Simulation summary

1. C17H11Cl2CuHgN5 (#2): r2SCAN+rVV10 electrons per atom (filled shells, Cu 3d) 9.3, band centre from the valence band top (filled shells, Cu 3d) -2.15 eV, electrons per atom (filled shells, Hg 5d) 9.8, band centre from the valence band top (filled shells, Hg 5d) -6.24 eV, electrons per atom (filled shells, C 2p) 2.7, band centre from the valence band top (filled shells, C 2p) -5.04 eV
2. triclinic iridium ditelluride: r2SCAN+rVV10 nearest neighbours (Ir–Te) 2.60 Å
3. Pt4TaCa2Si3 (#115): SevenNet-0 (machine-learned potential) energy of formation -0.9 eV per atom
4. Pm-3n Nb3Pt(100) on Pnma NiSi(001): r2SCAN+rVV10 work of separation 4.75 J/m², shortest distance across 2.37 Å, contact potential -0.0163 eV
5. WAlO4 (#12), F dopant on an O site, 8j site at (0.15, 0.25, 0.3), most favorable growth conditions for the defect: r2SCAN with HSE06 band edges (remark: further charges may be stable) formation energy with Fermi level at valence band top (charge +1) -1.22 eV, formation energy with Fermi level at valence band top (charge 0) 0.37 eV
6. Zn2Hg5Te7 (#119): SG4 volume 33 Å³ per atom
7. ScPd2 (C2/m): DFT (r2SCAN) permittivity at 633 nm (ε1) 4.8, permittivity at 633 nm (ε2) 20
8. Ca3MgFe2C6O18 (#2): r2SCAN+U vibrational free energy (50 K) 103 meV/atom, vibrational free energy (100 K) 102 meV/atom, vibrational free energy (200 K) 94 meV/atom, vibrational free energy (298 K) 80 meV/atom, vibrational free energy (600 K) 7 meV/atom, vibrational free energy (1000 K) -139 meV/atom
9. C14H15NO (#2): r2SCAN+rVV10 mean Bader basin volume (C) 10.1 Å³, mean Bader basin volume (H) 6.4 Å³, mean Bader basin volume (O) 14.4 Å³, mean Bader basin volume (N) 10.4 Å³
10. Bi4Sn2ZnHg (#82): DFT-LDA density of states within about 0.2 eV of the Fermi level 0.106 states/eV per atom, shear modulus (Hill average) 15.86 GPa, Young's modulus (Hill average) 42.30 GPa, elastic constant C11 55.79 GPa, elastic constant C12 35.85 GPa, elastic constant C13 35.13 GPa
11. Ga2CdZn3N2O4 (#1), -0.75% [100] uniaxial strain: hybrid DFT (HSE06) theoretical smallest direct gap 2.209 eV
12. magnesium nitride (#167): DFT (r2SCAN) energy above hull 56 meV/atom, cohesive energy 3.81 eV/atom, density 2.80 g/cm³ [measured: Mg3N2 (Ia-3): cohesive energy = 439.58 kcal/mol (0 K), density = 2.712 g/cm³ (298 K)]
13. TaLaAsO (#129): DFT (r2SCAN) colour CIELAB (L*) 66, colour CIELAB (a*) 1, colour CIELAB (b*) -7, colour CIELAB (C*) 7
14. alpha-germanium nitride, Nd dopant on a Ge site, Wyckoff position 6c at (0.08, 0.51, 0): hybrid DFT (HSE06) (remark: further charges may be stable; 4f levels left out) transition level above valence band (+3/0) 0.58 eV, transition level below conduction band (+3/0) 3.22 eV, transition level above valence band (0/-1) 0.87 eV, transition level below conduction band (0/-1) 2.92 eV
15. BiZrHf (#62): DFT (r2SCAN) field gradient Vzz (Hf) 12.8 ×10²¹ V/m², field gradient's asymmetry (Hf) 0.22, quadrupole coupling size (Hf) 1046 MHz, highest NQR line (Hf) 223 MHz, field gradient Vzz (Zr) 6.69 ×10²¹ V/m², field gradient's asymmetry (Zr) 0.98
16. Ga2CuLa (#63): DFT (r2SCAN) energy of formation -0.5 eV per atom